Calculated properties

Compound; Space group; Case; Functional; Remark; Result
(10-12)-oriented Ca6IrCu5As6 surface; P-62m; -; r2SCAN meta-GGA; -; surface energy 1.03 J/m2
(11-20)-oriented 3R-LaCuO2 surface; -; LaCuO2 termination above LaCuO2; r2SCAN meta-GGA; -; surface energy 0.84 J/m2
ScMgPd6; P4/mmm; -; r2SCAN meta-GGA; -; resistivity at 300 K 15.3 μΩ cm
Sr4Fe3IrSi4; Pm; -; r2SCAN+rVV10; -; states at Fermi level with spin-orbit coupling 0.42 per eV per atom
Na2ZrSO6; R-3; -; MACE-MPA-0 (machine-learned potential); without LO-TO splitting; highest zone-center phonon 776 cm-1
Al(IO3)3; P6_3; n-type carriers; HSE06+SOC; -; "Seebeck coefficient at 300 K (doping 1e+18 per cm³) -490 μV/K; Seebeck coefficient at 300 K (doping 1e+19 per cm³) -296 μV/K; Seebeck coefficient at 300 K (doping 1e+20 per cm³) -134 μV/K; Seebeck coefficient at 300 K (doping 1e+21 per cm³) -51 μV/K"
Rb4Nb2Si8O23; P-1; -; r2SCAN meta-GGA; -; "energy above hull 0.0 meV/atom; cohesive energy 6.12 eV/atom; density 3.40 g/cm³"
LiMgF3; R3c; -; r2SCAN meta-GGA; -; distance to the next valence band 0.00 eV